## monoclinic Ca2Mn3O8 (space group C2/m), temp. 300 K
r2SCAN+U results
frequency below which heat is carried (50%): 91 cm-1
frequency below which heat is carried (90%): 218 cm-1

## rhombohedral CuSbS3 (space group R-3), S-site vacancy (V_S)
r2SCAN+rVV10 with HSE06 band edges results
unpaired electrons (charge +2): 0.00
unpaired electrons (charge +1): 1

## VFeSb (space group P63/mmc), (10-10) surface, 11.3 Å film
DFT-PBEsol results
remark: doubtful
surface energy: 1.26 J/m2

## hexagonal Zr4InGeC2 (space group P-6m2)
DFT (r2SCAN) results
interband ε2 (3 eV): 12
interband ε2 (5 eV): 9.9

## Y2MgZn2 (space group P4/mbm)
DFT (r2SCAN) results
states at the Fermi level: 0.65 per eV per atom

## monoclinic AgTeO3 (space group P2_1/m)
DFT (r2SCAN) results
highest polar longitudinal frequency: 765 cm-1

## monoclinic RbThSe2Cl (space group P2_1/m)
r2SCAN+rVV10 results
theoretical least direct gap: 2.85 eV
theoretical band gap with spin-orbit coupling: 2.78 eV

## CoInTiS3 (space group P21/m)
r2SCAN+rVV10 results
mean on site force constant (Co): 138 N/m
mean on site force constant (In): 26 N/m
mean on site force constant (Ti): 173 N/m
mean on site force constant (S): 131 N/m